Formula, Symmetry, Functional, N(E_F) [per eV per atom]
Fe2InTh2, "Cmmm, no. 65", DFT-r2SCAN, 0.83
LaMg5Ni, "Cmcm, no. 63", DFT-r2SCAN, 0.35
VCr2Ru, F-43m, DFT-r2SCAN, 0.87
GeTe2, "C2/c, no. 15", r2SCAN+rVV10, 0.083